First-principles data

compound	experiment	functional	remark	result
ZnS (100) (F$\bar{4}$3m)/B$_{6}$O (01$\bar{1}$2) (R$\bar{3}$m)	-	r²SCAN+rVV10 with HSE06 band edges	-	valence band offset E$_{v}$(film) − E$_{v}$(substrate) -0.929 eV; conduction band offset E$_{c}$(film) − E$_{c}$(substrate) -0.329 eV
P-3c1 Mg4Ta2O9(0001) on R-3c TeO3(10-11)	-	r²SCAN+rVV10 with HSE06 band edges	-	valence band offset E$_{v}$(film) − E$_{v}$(substrate) 0.963 eV; conduction band offset E$_{c}$(film) − E$_{c}$(substrate) 3.70 eV
MgBe$_{2}$N$_{2}$ (10$\bar{1}$1) (P$\bar{3}$m1)/ZnSe (100) (F$\bar{4}$3m)	-	r²SCAN+rVV10 with HSE06 band edges	-	valence band offset E$_{v}$(film) − E$_{v}$(substrate) -0.0317 eV; conduction band offset E$_{c}$(film) − E$_{c}$(substrate) 3.05 eV
P-4m2 AlGaAs2(001) [zincblende (100)] on F-43m GaAs(100), fit 2	the interface of GaAs with Al0.5Ga0.5As: valence band offset 0.21 eV (in size, optical)	DFT-HSE06	not checked against measurements	valence band offset E$_{v}$(film) − E$_{v}$(substrate) -0.25 eV; conduction band offset E$_{c}$(film) − E$_{c}$(substrate) 0.18 eV
ZnSiN$_{2}$ (100) (Pna2$_{1}$)/SrO (100) (Fm$\bar{3}$m), fit 2	-	r²SCAN+rVV10 with HSE06 band edges	-	valence band offset E$_{v}$(film) − E$_{v}$(substrate) 0.453 eV; conduction band offset E$_{c}$(film) − E$_{c}$(substrate) 0.558 eV
LiC (101) (Immm)/NaErS$_{2}$ (10$\bar{1}$4) (R$\bar{3}$m)	-	r²SCAN+rVV10 with HSE06 band edges	4f levels left out	valence band offset E$_{v}$(film) − E$_{v}$(substrate) -1.50 eV; conduction band offset E$_{c}$(film) − E$_{c}$(substrate) 0.00 eV
PdS (101) (P4$_{2}$/m)/BN (110) (F$\bar{4}$3m)	-	r²SCAN+rVV10 with HSE06 band edges	-	valence band offset E$_{v}$(film) − E$_{v}$(substrate) 1.08 eV; conduction band offset E$_{c}$(film) − E$_{c}$(substrate) -3.83 eV
V$_{2}$O$_{5}$ (001) (P2$_{1}$/m)/CaSO$_{4}$ (100) (Cmcm)	-	r²SCAN+rVV10 with HSE06 band edges	-	valence band offset E$_{v}$(film) − E$_{v}$(substrate) -1.45 eV; conduction band offset E$_{c}$(film) − E$_{c}$(substrate) -6.84 eV
P6_3/mmc BaNiO3 (10-10) covered by P6_3/mmc WSe2 (0001)	-	r²SCAN+rVV10 with HSE06 band edges	-	valence band offset E$_{v}$(film) − E$_{v}$(substrate) 0.682 eV; conduction band offset E$_{c}$(film) − E$_{c}$(substrate) -1.10 eV
ScNiSb (110) (F$\bar{4}$3m)/TiO$_{2}$ (110) (P4$_{2}$/mnm)	-	r²SCAN+rVV10 with HSE06 band edges	-	valence band offset E$_{v}$(film) − E$_{v}$(substrate) 3.16 eV; conduction band offset E$_{c}$(film) − E$_{c}$(substrate) 0.142 eV
SiS$_{2}$ (010) (Ibam)/PbSe (100) (Fm$\bar{3}$m)	-	r²SCAN+rVV10 with HSE06 band edges	-	valence band offset E$_{v}$(film) − E$_{v}$(substrate) -2.45 eV
SrZrN$_{2}$ (10$\bar{1}$4) (R$\bar{3}$m)/SrS (100) (Fm$\bar{3}$m)	-	r²SCAN+rVV10 with HSE06 band edges	-	valence band offset E$_{v}$(film) − E$_{v}$(substrate) 1.98 eV; conduction band offset E$_{c}$(film) − E$_{c}$(substrate) -0.288 eV
SnS$_{2}$ (0001) (P$\bar{3}$m1)/Te$_{4}$O$_{9}$ (0001) (R$\bar{3}$)	-	r²SCAN+rVV10 with HSE06 band edges	-	valence band offset E$_{v}$(film) − E$_{v}$(substrate) 0.270 eV; conduction band offset E$_{c}$(film) − E$_{c}$(substrate) -1.07 eV
HfO$_{2}$ (111) (Fm$\bar{3}$m)/CaCrO$_{4}$ (100) (I4$_{1}$/amd)	-	r²SCAN+rVV10 with HSE06 band edges	-	valence band offset E$_{v}$(film) − E$_{v}$(substrate) 0.88 eV; conduction band offset E$_{c}$(film) − E$_{c}$(substrate) 2.75 eV
SiS$_{2}$ (010) (Ibam)/GeF$_{2}$ (100) (P2$_{1}$2$_{1}$2$_{1}$)	-	r²SCAN+rVV10 with HSE06 band edges	-	valence band offset E$_{v}$(film) − E$_{v}$(substrate) 0.141 eV; conduction band offset E$_{c}$(film) − E$_{c}$(substrate) -1.12 eV
CaF$_{2}$ (110) (Fm$\bar{3}$m)/K$_{2}$MgH$_{4}$ (001) (I4/mmm), fit 2	-	r²SCAN+rVV10 with HSE06 band edges	-	valence band offset E$_{v}$(film) − E$_{v}$(substrate) -4.73 eV; conduction band offset E$_{c}$(film) − E$_{c}$(substrate) 0.157 eV